First-principles data

[r2SCAN meta-GGA] Y3MgRh3Zn2 in Amm2: energy above the ground-state hull = 10 meV per atom, cohesive energy per atom = 4.42 eV/atom, electronic density of states at the Fermi level N(EF) = 0.47 per eV per atom, bare electronic specific heat coefficient γ = 10.08 mJ/(mol K²), density ρ = 6.98 g/cm³
[r2SCAN meta-GGA] tetragonal Y₂NiAl₄Ge₂ in I4/mmm: energy above the ground-state hull = 0.0 meV per atom, cohesive energy per atom = 4.58 eV/atom, electronic density of states at the Fermi level N(EF) = 0.33 per eV per atom, bare electronic specific heat coefficient γ = 6.93 mJ/(mol K²), density ρ = 4.93 g/cm³
[r2SCAN meta-GGA] Sc3Zr4Al in Immm: energy above the ground-state hull = 67 meV per atom, cohesive energy per atom = 4.90 eV/atom, electronic density of states at the Fermi level N(EF) = 0.80 per eV per atom, bare electronic specific heat coefficient γ = 14.96 mJ/(mol K²), density ρ = 4.78 g/cm³
[r2SCAN meta-GGA] tetragonal La₂Ni₃ZnP₄ in P4̄m2: energy above the ground-state hull = 45 meV per atom, cohesive energy per atom = 4.68 eV/atom, electronic density of states at the Fermi level N(EF) = 0.33 per eV per atom, bare electronic specific heat coefficient γ = 7.7 mJ/(mol K²), density ρ = 6.67 g/cm³
[r2SCAN meta-GGA] rhombohedral Sc₄RhCu₂Al in R3̄m: energy above the ground-state hull = 8 meV per atom, cohesive energy per atom = 4.64 eV/atom, electronic density of states at the Fermi level N(EF) = 0.61 per eV per atom, bare electronic specific heat coefficient γ = 11.44 mJ/(mol K²), density ρ = 5.17 g/cm³
[r2SCAN meta-GGA] tetragonal Ca₂LaAg₂ in P4/mbm: energy above the ground-state hull = 36 meV per atom, cohesive energy per atom = 2.99 eV/atom, electronic density of states at the Fermi level N(EF) = 0.65 per eV per atom, bare electronic specific heat coefficient γ = 7.70 mJ/(mol K²), density ρ = 4.91 g/cm³
[r2SCAN meta-GGA] ScMn2B6 in Immm: energy above the ground-state hull = 66 meV per atom, cohesive energy per atom = 5.81 eV/atom, electronic density of states at the Fermi level N(EF) = 0.21 per eV per atom, bare electronic specific heat coefficient γ = 4.50 mJ/(mol K²), density ρ = 4.65 g/cm³
[r2SCAN meta-GGA] CrMn4Co10Ge5 in R-3m: energy above the ground-state hull = 0.0 meV per atom, cohesive energy per atom = 4.39 eV/atom, electronic density of states at the Fermi level N(EF) = 0.30 per eV per atom, bare electronic specific heat coefficient γ = 14.2 mJ/(mol K²), density ρ = 8.85 g/cm³
[r2SCAN meta-GGA] orthorhombic HfCu₆Zn₆ in Immm: energy above the ground-state hull = 24 meV per atom, cohesive energy per atom = 3.09 eV/atom, electronic density of states at the Fermi level N(EF) = 0.43 per eV per atom, bare electronic specific heat coefficient γ = 13.1 mJ/(mol K²), density ρ = 9.12 g/cm³, SOC-corrected formation energy = -0.127 eV/atom
[r²SCAN+rVV10] trigonal Y₃Bi₂Te in P3̄m1: energy above the ground-state hull = 9 meV per atom, cohesive energy per atom = 4.74 eV/atom, electronic density of states at the Fermi level N(EF) = 0.30 per eV per atom, bare electronic specific heat coefficient γ = 4.26 mJ/(mol K²), density ρ = 7.39 g/cm³, SOC-corrected formation energy = -1.278 eV/atom
[r2SCAN meta-GGA] tetragonal Sc₂CoPt in P4/mmm: energy above the ground-state hull = 9 meV per atom, cohesive energy per atom = 5.46 eV/atom, electronic density of states at the Fermi level N(EF) = 0.38 per eV per atom, bare electronic specific heat coefficient γ = 3.56 mJ/(mol K²), density ρ = 8.56 g/cm³, SOC-corrected formation energy = -0.835 eV/atom
[r2SCAN meta-GGA] cubic YMgCuIn in F4̄3m: energy above the ground-state hull = 113 meV per atom, cohesive energy per atom = 3.34 eV/atom, electronic density of states at the Fermi level N(EF) = 0.32 per eV per atom, bare electronic specific heat coefficient γ = 3.04 mJ/(mol K²), density ρ = 5.75 g/cm³
[r²SCAN+rVV10] monoclinic Tl₁₂PoS₅ in C2/m: energy above the ground-state hull = 34 meV per atom, cohesive energy per atom = 2.92 eV/atom, electronic density of states at the Fermi level N(EF) = 0.04 per eV per atom, bare electronic specific heat coefficient γ = 2.0 mJ/(mol K²), density ρ = 8.34 g/cm³, SOC-corrected formation energy = -0.287 eV/atom
[r2SCAN meta-GGA] rhombohedral BaMgAu₂ in R3̄m: energy above the ground-state hull = 18 meV per atom, cohesive energy per atom = 3.36 eV/atom, electronic density of states at the Fermi level N(EF) = 0.50 per eV per atom, bare electronic specific heat coefficient γ = 4.68 mJ/(mol K²), density ρ = 8.55 g/cm³, SOC-corrected formation energy = -0.713 eV/atom
[r2SCAN meta-GGA] tetragonal CoRu₄Ir₄ in I4/mmm: energy above the ground-state hull = 72 meV per atom, cohesive energy per atom = 6.46 eV/atom, electronic density of states at the Fermi level N(EF) = 0.89 per eV per atom, bare electronic specific heat coefficient γ = 18.90 mJ/(mol K²), density ρ = 16.76 g/cm³, SOC-corrected formation energy = 0.015 eV/atom
[r2SCAN meta-GGA] orthorhombic CaLaNiIr in Amm2: energy above the ground-state hull = 35 meV per atom, cohesive energy per atom = 4.88 eV/atom, electronic density of states at the Fermi level N(EF) = 0.40 per eV per atom, bare electronic specific heat coefficient γ = 3.76 mJ/(mol K²), density ρ = 7.75 g/cm³, SOC-corrected formation energy = -0.418 eV/atom